1. Tl$_{3}$Fe$_{2}$S$_{4}$ (thallium iron sulfide) in Pnma: r2SCAN electron effective mass 2.60 m0
2. YAgTe2 in P-421m, (001) surface: r2SCAN+rVV10 surface energy per unit area 0.51 J m-2
3. LaSc$_{3}$O$_{6}$ (lanthanum scandium oxide) in Imm2, +1% biaxial strain in the (010) plane: SevenNet-0+D3(BJ) (machine-learned potential) strain energy E$_{s}$ 2.488 meV per atom, mean in-plane normal stress in the tension-positive convention 3.165 GPa
4. F6 Si1 Sr1 in R$\bar{3}$m: HSE06 high-frequency dielectric constant 2.08, index of refraction 1.44, optical birefringence 0.022, normal-incidence reflectivity from ε$_{∞}$ 0.033, electronic contribution to the polarizability 5.89 Å³ per formula unit
5. AgScF$_{4}$ (silver scandium fluoride) in P2$_{1}$/c: r2SCAN specific heat capacity at constant volume c$_{V}$ (T = 298 K) 0.569 kJ/(kg K)
6. Mg2PtO4 in Cmmm: WC (remark: doubtful: it includes the strain energy of another functional's geometry) formation enthalpy -1.86 eV atom⁻¹
7. Zr4AgIn in Cmmm: r2SCAN computed electronic band gap 0.00 eV
8. Al1 F1 O1 in Pmmn: r2SCAN+rVV10 E_above_hull 73 meV per atom, E$_{coh}$ per atom 6.03 eV atom⁻¹, crystal density 3.52 g/cm^3
9. C1 Hf3 O2 in I4/mmm: SevenNet-l3i5 (machine-learned potential) formation enthalpy -1.84 eV atom⁻¹
10. In3GaN4 in Cm: r2SCAN Frohlich constant for electrons 0.151, E$_{b}$ (electron polaron) 11 meV, dimensionless Fröhlich hole–phonon coupling constant 0.713, polaronic binding energy of a hole 53 meV, mean energy of the longitudinal polar phonons 73 meV
11. CaPb2UO6 in P21/c: r2SCAN static k value 37.7
12. YbCo$_{6}$Ge$_{6}$ (ytterbium cobalt germanide) in P6/mmm: r2SCAN formation enthalpy -0.18 eV atom⁻¹
13. DyCr4Al8 in I4/mmm: r2SCAN nearest-neighbour spacing d(Cr–Cr) 2.59 Å, shortest Cr–Al bond length 2.61 Å, nearest-neighbour spacing d(Al–Al) 2.73 Å, shortest Dy–Al bond length 3.14 Å
14. PmPuO$_{4}$ (promethium plutonium oxide) in R$\bar{3}$m: r2SCAN total moment (4f moments not included) 3 μB per formula unit, magnetization excluding 4f moments 0.44 T
15. NaCdAs in Pnma: r2SCAN+rVV10 computed smallest direct band-gap energy E$_{g}$,dir 0.11 eV
16. FrLaO2 in P63/mmc: r2SCAN lowest optical phonon frequency at Γ (imaginary shown as negative) 31.21 cm^-1, relative permittivity ε$_{r}$ (electronic contribution, averaged over directions) 4.041, directionally averaged long-wavelength refractive index 2.010, refractive index difference n$_{e}$ − n$_{o}$ -0.077
17. YScNi$_{2}$Ga$_{2}$ intermetallic in P$\bar{3}$m1: r2SCAN interband part of Im ε(ω) at a photon energy of 0.5 eV 63, interband part of Im ε(ω) at a photon energy of 0.75 eV 26, interband part of Im ε(ω) at a photon energy of 1 eV 24, interband part of Im ε(ω) at a photon energy of 1.25 eV 26, interband part of Im ε(ω) at a photon energy of 1.5 eV 22, interband part of Im ε(ω) at a photon energy of 2 eV 13
18. Cd1 N2 Si1 in I$\bar{4}$2d, n-type carriers: HSE06 with spin–orbit coupling Seebeck coefficient (1e+18 cm⁻³ doping, 900 K) -498 μV/K, Seebeck coefficient (1e+19 cm⁻³ doping, 900 K) -302 μV/K, Seebeck coefficient (1e+20 cm⁻³ doping, 900 K) -129 μV/K
19. BaPdGe$_{3}$ (barium palladium germanide) in I4mm: r2SCAN r.m.s. amplitude of thermal vibration of Ba along the c-axis at T = 298 K 0.090 Å, u$_{rms}$,⊥c(Ba, 298 K) 0.089 Å, r.m.s. amplitude of thermal vibration of Pd along the c-axis at T = 298 K 0.086 Å, u$_{rms}$,⊥c(Pd, 298 K) 0.085 Å, r.m.s. amplitude of thermal vibration of Ge along the c-axis at T = 298 K 0.088 Å, u$_{rms}$,⊥c(Ge, 298 K) 0.098 Å
20. LaNi$_{2}$Cu intermetallic in R3m: r2SCAN wavelength of the reflectance dip 660 nm, reflectance at the dip 53 %
21. Cu2 F8 Sb1 in C2/m: r2SCAN+U electron occupation of the 3d subshell per copper atom 9.5, occupied Cu 3d band center relative to the Fermi level -2.92 eV, electron occupation of the 5s subshell per antimony atom 0.6, occupied Sb 5s band center relative to the Fermi level -11.74 eV, electron occupation of the 5p subshell per antimony atom 0.8, occupied Sb 5p band center relative to the Fermi level -8.52 eV
22. Sn(SeO3)2 in Pa-3: r2SCAN shifted to the HSE06 gap long-wavelength limit of the optical refractive index n$_{∞}$ 1.81, high-frequency dielectric constant 3.28, RI at 589 nm 1.84, V-number 37, direct absorption onset at α = 1 μm⁻¹ 4.88 eV, computed absorption onset relative to the band gap 0.19 eV
23. HfTaZr intermetallic in P4/nmm: RPA@r2SCAN (remark: doubtful: it includes the strain energy of another functional's geometry) formation enthalpy 0.18 eV atom⁻¹
24. NiPd2O4 in Cmmm: r2SCAN+rVV10 volume 11.5 Å³ per atom
25. Ba$_{3}$Ag$_{2}$Zn$_{2}$P$_{4}$ (barium silver zinc phosphide) in P$\bar{3}$m1: HSE06 computed smallest direct band-gap energy E$_{g}$,dir 0.09 eV, computed band gap with SOC 0.08 eV, computed direct gap E$_{g}$,dir with spin-orbit coupling included 0.09 eV
26. Ti$_{3}$Fe$_{5}$Ge$_{2}$ (titanium iron germanide) in R$\bar{3}$m: r2SCAN bulk modulus B$_{0}$ 226 GPa
27. CrZnAl$_{2}$ intermetallic in I$\bar{4}$m2: WC lowest optical phonon frequency at Γ (imaginary shown as negative) 190.0 cm^-1
28. Mg$_{3}$PtSn intermetallic in C2/m: r2SCAN mean Bader atomic volume of magnesium 7.2 Å3, mean Bader atomic volume of platinum 39.4 Å3, mean Bader atomic volume of tin 42.7 Å3
29. LaCuInGa$_{2}$ intermetallic in Imm2: r2SCAN shear modulus G 43.1 GPa, E-modulus 110 GPa, Poisson's coefficient ν 0.27, crystal density 7.35 g/cm^3, hydrostatic bulk modulus 79.9 GPa, universal anisotropic index 0.68
30. CaH$_{2}$(001)/hexagonal MoTe$_{2}$(0001) heterostructure: r2SCAN+rVV10 with HSE06 band edges valence band step from MoTe$_{2}$ to CaH$_{2}$ -0.324 eV, conduction band step from MoTe$_{2}$ to CaH$_{2}$ 2.60 eV
31. Li2Ag2Cl5 in Ima2: r2SCAN shortest Li–Cl bond length 2.35 Å, shortest Ag–Cl bond length 2.51 Å
32. Ir$_{2}$Si/GaAs(110): r2SCAN interfacial energy σ 1.23 J m-2